First-principles data

1. Mg7Ni2In2 (No. 71): DFT-r2SCAN reflectance (450 nm) 72 %, reflectance (550 nm) 67 %, reflectance (633 nm) 65 %, reflectance (650 nm) 63 %
2. ScNi5Al4 (P4/mmm): DFT-r2SCAN reflectance (450 nm) 42 %, reflectance (550 nm) 39 %, reflectance (633 nm) 42 %, reflectance (650 nm) 44 %
3. Mg2Ag8Sn (No. 12): DFT-r2SCAN reflectance (450 nm) 70 %, reflectance (550 nm) 71 %, reflectance (633 nm) 80 %, reflectance (650 nm) 81 %
4. Ni3AuP8 (No. 148): DFT-r2SCAN reflectance (450 nm) 58 %, reflectance (550 nm) 56 %, reflectance (633 nm) 53 %, reflectance (650 nm) 53 %
5. Ca2IrAl (No. 160): r²SCAN+rVV10 reflectance (450 nm) 50 %, reflectance (550 nm) 43 %, reflectance (633 nm) 38 %, reflectance (650 nm) 40 %
6. Ta3S2 (No. 139): r²SCAN+rVV10 reflectance (450 nm) 42 %, reflectance (550 nm) 55 %, reflectance (633 nm) 58 %, reflectance (650 nm) 59 %
7. CaSn3Se4 (No. 65): r²SCAN+rVV10 reflectance (450 nm) 49 %, reflectance (550 nm) 47 %, reflectance (633 nm) 46 %, reflectance (650 nm) 45 %
8. Ca2Pd4Zn5 (No. 69): DFT-r2SCAN reflectance (450 nm) 50 %, reflectance (550 nm) 62 %, reflectance (633 nm) 70 %, reflectance (650 nm) 70 %
9. PaRh3H (Pm-3m): DFT-r2SCAN reflectance (450 nm) 47 %, reflectance (550 nm) 45 %, reflectance (633 nm) 39 %, reflectance (650 nm) 40 %
10. Hf4IrAu (No. 123): DFT-r2SCAN reflectance (450 nm) 49 %, reflectance (550 nm) 52 %, reflectance (633 nm) 52 %, reflectance (650 nm) 51 %
11. Rh3Cu5 (R-3m): DFT-r2SCAN reflectance (450 nm) 64 %, reflectance (550 nm) 69 %, reflectance (633 nm) 71 %, reflectance (650 nm) 71 %
12. Ba4Sb2N (I4/mmm): r²SCAN+rVV10 reflectance (450 nm) 31 %, reflectance (550 nm) 33 %, reflectance (633 nm) 27 %, reflectance (650 nm) 26 %